{"compound": "(110) Sn₅SSe₄ surface", "space_group": "I4/mmm, tetragonal", "system": "t_film = 11.8 Å", "method": "DFT-r2SCAN", "calculated band gap [eV]": 0.9}
{"compound": "SrMnSbF", "space_group": "P4/nmm", "method": "DFT-HSE06", "calculated band gap [eV]": 1.5}
{"compound": "Ba4Tc6O19", "space_group": "I23", "method": "DFT-HSE06", "calculated band gap [eV]": 0.1}
{"compound": "Cs2SnF4", "space_group": "Pnma", "method": "DFT-HSE06", "calculated band gap [eV]": 3.2}
{"compound": "T2-MgAl2C2", "space_group": "P-3m1", "method": "DD-r2SCANH", "calculated band gap [eV]": 2.8}
{"compound": "C₃H₁₀CaCl₂N₂O₄", "space_group": "P1̄, triclinic", "method": "DFT-HSE06", "calculated band gap [eV]": 6.7}
{"compound": "MgHf5", "space_group": "P-62m", "system": "on the lattice of MgAg5", "method": "DFT-PBEsol", "calculated band gap [eV]": 0.0}
{"compound": "ZnIn4Sb4S", "space_group": "R3m", "method": "HISS", "calculated band gap [eV]": 0.6}
{"compound": "CeLaCs₂Se₄", "space_group": "P3̄m1, trigonal", "method": "r2SCAN+rVV10", "calculated band gap [eV]": 1.0}
{"compound": "UPd₂K₂Se₄", "space_group": "C2/m, monoclinic", "method": "DFT-HSE06", "calculated band gap [eV]": 0.0}
{"compound": "EuSO₅H", "space_group": "P2₁/c, monoclinic", "method": "DFT-HSE06", "calculated band gap [eV]": 3.0}
{"compound": "SnY₆Te₅", "space_group": "C2/m, monoclinic", "method": "DFT-HSE06", "calculated band gap [eV]": 0.0}